revTPSS run on Ti₃NbN [No. 221] finished: density of states within about 0.2 eV of the Fermi energy = 0.569 states/eV per atom
HSE run on Ti₂Ru₂NiCuAl₂ [No. 115] finished: density of states within about 0.2 eV of the Fermi energy = 0.485 states/eV per atom
r²SCAN run on LaW₂SiGeC [No. 99] finished: density of states within about 0.2 eV of the Fermi energy = 0.364 states/eV per atom, Hill shear modulus = 116.0 GPa, Young's modulus E in the Hill approximation = 286.3 GPa, elastic tensor component C11 = 416.9 GPa, elastic tensor component C12 = 83.24 GPa, elastic tensor component C13 = 88.10 GPa
r²SCAN run on Cu₃AsS₄ [No. 6] finished: density of states within about 0.2 eV of the Fermi energy = 0.412 states/eV per atom
r²SCAN run on Co₂Sn₃ [No. 167] finished: density of states within about 0.2 eV of the Fermi energy = 0.829 states/eV per atom, energy relative to the P63/mmc phase = 39.33 meV per atom
LAK run on MgGa [No. 12], -0.8% uniaxial strain along [001] finished: density of states within about 0.2 eV of the Fermi energy = 0.336 states/eV per atom, Fermi velocity averaged over the Fermi surface = 11.67 10⁵ m/s
LDA run on Pb₆IrO [No. 162] finished: density of states within about 0.2 eV of the Fermi energy = 0.640 states/eV per atom
r²SCAN run on Ti₂MoRh [No. 225], on the lattice of Ti2MoCo finished: density of states within about 0.2 eV of the Fermi energy = 0.831 states/eV per atom, Fermi velocity averaged over the Fermi surface = 3.821 10⁵ m/s
LDA run on (110)-oriented Ca₂Zn₃Ge surface [No. 26], 3.8 Å film finished: density of states within about 0.2 eV of the Fermi energy = 0.935 states/eV per atom
HSE run on MgNi₄Zn₃ [No. 123] finished: density of states within about 0.2 eV of the Fermi energy = 0.199 states/eV per atom
vdW-DF-cx run on Zr₂Cu₃ [No. 129] finished: density of states within about 0.2 eV of the Fermi energy = 0.569 states/eV per atom
MS2 run on BaAuZn₂Si [No. 107] finished: density of states within about 0.2 eV of the Fermi energy = 0.357 states/eV per atom
r²SCAN+SOC run on RhNi3Al4 [P4/mmm] finished: density of states within about 0.2 eV of the Fermi energy = 0.493 states/eV per atom
AM05 run on WAu₄ [No. 139] (remark: doubtful) finished: density of states within about 0.2 eV of the Fermi energy = 0.472 states/eV per atom
v2-sregTM run on Ir5Ni [Amm2] finished: density of states within about 0.2 eV of the Fermi energy = 1.365 states/eV per atom
LDA run on Sc2SeTe2 [R-3m] finished: density of states within about 0.2 eV of the Fermi energy = 0.142 states/eV per atom
HSE run on RhPt₈ [No. 139] finished: density of states within about 0.2 eV of the Fermi energy = 1.435 states/eV per atom
BEEF-vdW run on SrCu2GeP [I4mm] finished: density of states within about 0.2 eV of the Fermi energy = 0.244 states/eV per atom
r²SCAN run on Ti₂AlO [No. 194] finished: density of states within about 0.2 eV of the Fermi energy = 0.626 states/eV per atom, Hill shear modulus = 106.3 GPa, Young's modulus E in the Hill approximation = 263.3 GPa, elastic tensor component C11 = 296.5 GPa, elastic tensor component C12 = 79.47 GPa, elastic tensor component C13 = 114.7 GPa
GGA-PBEsol run on CoNi₅ [No. 10], +0.5% biaxial strain in the (100) plane finished: density of states within about 0.2 eV of the Fermi energy = 1.384 states/eV per atom, spin polarization near the Fermi level = -76.36 %, highest spin moment of any atom = 1.696 μB, strain energy = 0.641 meV per atom, average in-plane stress (tensile positive) = 2.121 GPa
HSE run on Ba₂PtZnN [No. 123] finished: density of states within about 0.2 eV of the Fermi energy = 0.543 states/eV per atom
r²SCAN run on La₂Ni₂SnSiAs₂ [No. 99], -0.5% biaxial strain in the (001) plane finished: density of states within about 0.2 eV of the Fermi energy = 0.562 states/eV per atom, strain energy = 0.535 meV per atom, average in-plane stress (tensile positive) = -0.832 GPa
r²SCAN+D3(BJ)-ATM run on (111)-oriented Rb₂OsF₆ surface [No. 225], 14.9 Å film (remark: doubtful: the run may have ended in a false, metastable or unconverged electronic or spin state) finished: density of states within about 0.2 eV of the Fermi energy = 0.420 states/eV per atom, spin polarization near the Fermi level = -100 %
TASK run on In₃As₂Sb [No. 71], +3% biaxial strain in the (001) plane, other dimensions held finished: density of states within about 0.2 eV of the Fermi energy = 0.538 states/eV per atom